DFT results

| formula | space group | system | theory | result |
|---|---|---|---|---|
| Ba2Sr4PbSnO2 | Cmmm | - | r2SCAN+rVV10 | G 35 GPa; Young modulus 84 GPa |
| GaPoBr | P21/c | point defect V(Ga) | HSE06 | charge-state transition level (+/3+) referenced to the VBM 0.10 eV; charge-state transition level (+/3+) under the CBM 2.09 eV; charge-state transition level (0/+) referenced to the VBM 1.02 eV; charge-state transition level (0/+) under the CBM 1.18 eV; charge-state transition level (-/0) referenced to the VBM 1.05 eV; charge-state transition level (-/0) under the CBM 1.15 eV |
| zinc metagermanate | Pnma | - | r2SCAN | thermal pressure coefficient along the a axis at 300 K 6.9 MPa/K; b-axis thermal pressure coefficient at 300 K 4.8 MPa/K; thermal pressure coefficient along the c axis at 300 K 5.2 MPa/K |
| MoP4O12 | C2/c | - | r2SCAN+U | elastic stiffness C44 57.5 GPa; elastic stiffness C55 29.8 GPa; elastic stiffness C66 37.7 GPa; elastic stiffness C15 -11.5 GPa; elastic stiffness C25 -6.0 GPa; elastic stiffness C35 -21.3 GPa |
| SrO3 | Aea2 | absolute temperature 300 K | r2SCAN | median heat-carrier speed 2.5 km s⁻¹ |
| NbPd | Pmma | - | HSE06 | cell volume per atom 16.0 Å3/atom |
| Sc2Ti2GaGe | P4mm | superlattice period 1 + 1 | optPBE-vdW | reflectance R at λ = 589 nm 52.00 %; index of refraction at 589 nm 2.970; extinction coefficient k at 589 nm 2.998; index of refraction at 193 nm 1.427; extinction coefficient k at 193 nm 2.585 |
| MgTaIrZn | F-43m | point defect Cu(Ir), substituted fraction x = 1/8 | r2SCAN | energy of substitution 2.39 eV |